rock-salt InP was studied in DFT-r2SCAN, where its unit-cell volume equals 166.0 Å³ and its number of formula units Z equals 4.
Within optB86b-vdW, zircon-type EuVO4 is found to have a unit-cell volume of 337.7 Å³ and a number of atoms in the cell of 24.
PbMoS4 (Cmmm) was studied in DFT-PBEsol, where its unit-cell volume equals 279.0 Å³ and its number of atoms in the cell equals 12.
RuRhPt2 (Cm) was studied in DFT-r2SCAN, where its unit-cell volume (8 atoms) equals 115.4 Å³.